First-principles data

Crystal & Symmetry & Functional & Result \\
\hline
Sb$_{2}$PoO$_{2}$ & No. 12 & r2SCAN+rVV10 & volume of the unit cell 200.2 Å³; number of atoms in the cell 10 \\
YGeBi & No. 63 & HSEsol & unit-cell volume 295.7 Å³; number of formula units Z 4 \\
ZnTe & - & WC & volume of the conventional unit cell (8 atoms) 224.5 Å³ \\
K2CaSn2S4 & C2/m & r2SCAN meta-GGA & volume of the unit cell (18 atoms) 556.2 Å³ \\
RaSr$_{2}$(O$_{2}$)$_{3}$ & No. 15 & r2SCAN meta-GGA & unit cell volume (Z = 4) 562.3 Å³; volume per atom 15.62 Å³ \\
Sn$_{2}$GeSi & No. 24 & r2SCAN meta-GGA & volume of the conventional unit cell 443.9 Å³; number of formula units Z 4; volume per atom 27.75 Å³ \\
Ba4TiP4 & P-43n & r2SCAN meta-GGA & conventional cell volume (72 atoms) 2317 Å³ \\
LuBiO$_{4}$ & No. 125 & r2SCAN+rVV10 & volume of the conventional unit cell (12 atoms) 149.8 Å³; volume per atom 12.48 Å³ \\
TiTaSbO$_{6}$ & No. 2 & r2SCAN+U & unit cell volume 221.2 Å³; number of atoms in the cell 18; volume per atom 12.29 Å³ \\
LaScTiIr$_{2}$ & No. 119 & r2SCAN meta-GGA & unit cell volume 209.8 Å³; number of formula units Z 2; volume per atom 20.98 Å³ \\
Zr2NI2 & P-3m1 & r2SCAN+rVV10 & unit cell volume (5 atoms) 112.2 Å³ \\
Ni$_{5}$SnAs$_{2}$ & No. 71 & DFT (PBEsol) & volume of the unit cell (16 atoms) 211.6 Å³ \\